Calculated properties

According to r2SCAN, from the Fermi surface, HfTaAl6 in I4mm has a mean plasma energy ħω_p of 4.54 eV.
At the r2SCAN, from the Fermi surface level, CoNi7Si8 in P-1 shows a mean plasma energy ħω_p of 3.87 eV.
According to r2SCAN, from the Fermi surface, Ni3PtAl4 in P4/mmm has a mean plasma energy ħω_p of 6.41 eV.
According to r2SCAN, from the Fermi surface, LiHf4Te8 in C2/m has a mean plasma energy ħω_p of 2.43 eV.